Calculated properties

- indium aluminum phosphide (InAl4P5) (I-4): LDA cell volume (20 atoms) 416.8 Å³
- Al1 Ga3 Ge2 Rb4 Si2 (Imm2): r2SCAN unit cell volume 716.8 Å³, number of atoms in the cell 24
- C4H10Hg2O6P2 (P21/c): r²SCAN+rVV10 unit cell volume 492.5 Å³, number of atoms in the cell 48
- Cu-Zr-Pd compound Cu2ZrPd (P4/mmm): EAM (force field) unit cell volume (4 atoms) 59.65 Å³
- Cu2NiSn (Pmmn): PBEsol volume of the unit cell 106.1 Å³, number of formula units Z 2, volume per atom 13.26 Å³
- Sc-Fe-Cu compound Sc2FeCu (P4/mmm): r2SCAN unit cell volume 67.24 Å³, number of formula units Z 1
- Mg-Sc-Ga compound MgScGa6 (P4/mmm): r²SCAN+D3(BJ) unit cell volume 135.2 Å³, number of formula units Z 1
- MoW3Pt8 (Immm): PET-OMat-S (machine-learned potential) unit cell volume 374.9 Å³, number of formula units Z 2
- lithium silver tantalum oxide (LiAgTa2O6) (R3): SevenNet-0+D3(BJ) (machine-learned potential) unit cell volume (hexagonal axes, 30 atoms) 347.8 Å³, volume per atom 11.59 Å³
- Ga5 N4 Sb1 (I-4m2): MACE-MPA-0 (machine-learned potential) (remark: doubtful: it relaxed to a cell whose proportions differ from the given one's by over 8%) unit cell volume (20 atoms) 292.7 Å³
- Ta-Al compound TaAl (P4/mmm): PBEsol unit cell volume 32.78 Å³, number of formula units Z 1, volume per atom 16.39 Å³
- lithium selenide (LiSe) (Cmce): PBEsol cell volume (16 atoms) 291.7 Å³, volume per atom 18.23 Å³
- HfGeO4 (Cmmm): PBEsol cell volume 131.1 Å³, number of atoms in the cell 12
- stannite Cu2CdGeTe4: r2SCAN cell volume 458.5 Å³, number of formula units Z 2
- PbSe (Cmcm): rev-vdW-DF2 unit cell volume (Z = 4) 229.8 Å³
- hexagonal PtPb: PBEsol unit cell volume (Z = 2) 87.49 Å³
- MnAuNbS4 (P2/m): r²SCAN+rVV10 unit-cell volume (7 atoms) 157.8 Å³
- cadmium mercury telluride (Cd2HgTe3) (I-4m2): SevenNet-0 (machine-learned potential) unit cell volume 439.3 Å³, number of formula units Z 2, volume per atom 36.61 Å³
- calcium zirconium sulfide (Ca2ZrS4) (Cmmm): r2SCAN unit cell volume (Z = 2) 350.6 Å³
- MnCo2In (Fm-3m): LDA unit-cell volume 196.6 Å³, number of formula units Z 4
- manganese zirconium lead oxide (Mn2ZrPbO6) (R3): MACE-MPA-0 (machine-learned potential) conventional cell volume (hexagonal axes) 383.9 Å³, number of atoms in the cell 30, volume per atom 12.80 Å³
- Sc-Hf-Pt compound Sc2HfPt2 (P-3m1): BLYP unit cell volume (5 atoms) 107.2 Å³
- Cu2FeF6 (P-1): r²SCAN+U unit-cell volume (Z = 2) 210.2 Å³
- AcVO4 (I41/a): r2SCAN cell volume V (Z = 4) 346.8 Å³